Computed values

r2SCAN gives orthorhombic ScRuAuZn in Pmmm, no. 47 an EFG V$_{zz}$ (Sc) of 2.15 ×10²¹ V/m², a η$_{Q}$(Sc) of 0.13, an unsigned quadrupole coupling constant (QCC) of Sc of 11.4 MHz, a Sc NQR frequency ν$_{NQR}$ (highest line) of 2.45 MHz and an EFG V$_{zz}$ (Ru) of -8.44 ×10²¹ V/m².